Calculated properties

a-Hf0.63Ti0.2La0.17O1.92 by r2SCAN+rVV10 (remark: a learned potential made the glass) => Cahill-Pohl minimum thermal conductivity at 300 K 0.89 W/(m K), Cahill-Pohl minimum thermal conductivity at high temperature 0.98 W/(m K), longitudinal speed of sound 4.77 km/s, transverse speed of sound 2.46 km/s
amorphous Ge27S50Te23 by r2SCAN+rVV10 (remark: a learned potential made the glass; its conductivities tend to be high) => Cahill-Pohl minimum thermal conductivity at 300 K 0.28 W/(m K), Cahill-Pohl minimum thermal conductivity at high temperature 0.28 W/(m K), longitudinal speed of sound 2.36 km/s, transverse speed of sound 1.32 km/s
amorphous In2O3-ZnO-GeO2 (molar ratio 22:43.9:34.1) by r2SCAN+rVV10 (remark: a learned potential made the glass) => Cahill-Pohl minimum thermal conductivity at 300 K 0.90 W/(m K), Cahill-Pohl minimum thermal conductivity at high temperature 1.0 W/(m K), longitudinal speed of sound 4.83 km/s, transverse speed of sound 2.44 km/s
amorphous silicon calcium magnesium oxynitride (Si0.72Ca0.17Mg0.11O0.545N0.784) by r2SCAN+rVV10 (remark: a learned potential made the glass) => Cahill-Pohl minimum thermal conductivity at 300 K 1.3 W/(m K), Cahill-Pohl minimum thermal conductivity at high temperature 1.7 W/(m K), longitudinal speed of sound 7.79 km/s, transverse speed of sound 4.40 km/s
amorphous In63Ga27Zn10 oxide by r2SCAN+rVV10 (remark: a learned potential made the glass) => Cahill-Pohl minimum thermal conductivity at 300 K 0.91 W/(m K), Cahill-Pohl minimum thermal conductivity at high temperature 1.0 W/(m K), longitudinal speed of sound 4.95 km/s, transverse speed of sound 2.53 km/s
a-Se0.76Ag0.24 by r2SCAN+rVV10 (remark: a learned potential made the glass; its conductivities tend to be high) => Cahill-Pohl minimum thermal conductivity at 300 K 0.33 W/(m K), Cahill-Pohl minimum thermal conductivity at high temperature 0.34 W/(m K), longitudinal speed of sound 2.64 km/s, transverse speed of sound 1.29 km/s
a-Ge0.43Se0.4Te0.17 by r2SCAN+rVV10 (remark: a learned potential made the glass; its conductivities tend to be high) => Cahill-Pohl minimum thermal conductivity at 300 K 0.30 W/(m K), Cahill-Pohl minimum thermal conductivity at high temperature 0.31 W/(m K), longitudinal speed of sound 2.50 km/s, transverse speed of sound 1.38 km/s
amorphous Hf65Al35 oxynitride with 50% N by r2SCAN+rVV10 (remark: a learned potential made the glass) => Cahill-Pohl minimum thermal conductivity at 300 K 1.0 W/(m K), Cahill-Pohl minimum thermal conductivity at high temperature 1.2 W/(m K), longitudinal speed of sound 5.39 km/s, transverse speed of sound 2.86 km/s
a-Si0.69Ge0.31Ox by r2SCAN+rVV10 (remark: a learned potential made the glass) => Cahill-Pohl minimum thermal conductivity at 300 K 0.90 W/(m K), Cahill-Pohl minimum thermal conductivity at high temperature 0.99 W/(m K), longitudinal speed of sound 4.97 km/s, transverse speed of sound 3.02 km/s
amorphous silicon calcium oxynitride (Si0.81Ca0.19O0.943N0.578) by r2SCAN+rVV10 (remark: a learned potential made the glass; the cells have voids) => Cahill-Pohl minimum thermal conductivity at 300 K 1.2 W/(m K), Cahill-Pohl minimum thermal conductivity at high temperature 1.5 W/(m K), longitudinal speed of sound 6.85 km/s, transverse speed of sound 3.90 km/s
a-Sn0.63Ge0.27Zn0.1O1.9 by r2SCAN+rVV10 (remark: a learned potential made the glass) => Cahill-Pohl minimum thermal conductivity at 300 K 0.94 W/(m K), Cahill-Pohl minimum thermal conductivity at high temperature 1.0 W/(m K), longitudinal speed of sound 4.96 km/s, transverse speed of sound 2.61 km/s
a-In0.88Ga0.06Si0.06Ox by r2SCAN+rVV10 (remark: a learned potential made the glass) => Cahill-Pohl minimum thermal conductivity at 300 K 0.88 W/(m K), Cahill-Pohl minimum thermal conductivity at high temperature 0.98 W/(m K), longitudinal speed of sound 4.90 km/s, transverse speed of sound 2.48 km/s
amorphous aluminum silicon oxynitride (Al0.62Si0.38O0.793N0.598) by r2SCAN+rVV10 (remark: a learned potential made the glass) => Cahill-Pohl minimum thermal conductivity at 300 K 1.4 W/(m K), Cahill-Pohl minimum thermal conductivity at high temperature 2.0 W/(m K), longitudinal speed of sound 8.46 km/s, transverse speed of sound 4.74 km/s
a-Ti0.6Bi0.4O1.8 by r2SCAN+rVV10 (remark: a learned potential made the glass) => Cahill-Pohl minimum thermal conductivity at 300 K 0.80 W/(m K), Cahill-Pohl minimum thermal conductivity at high temperature 0.87 W/(m K), longitudinal speed of sound 4.28 km/s, transverse speed of sound 2.29 km/s
a-Hf0.79Mg0.16La0.05Ox by r2SCAN+rVV10 (remark: a learned potential made the glass) => Cahill-Pohl minimum thermal conductivity at 300 K 0.92 W/(m K), Cahill-Pohl minimum thermal conductivity at high temperature 1.0 W/(m K), longitudinal speed of sound 4.83 km/s, transverse speed of sound 2.51 km/s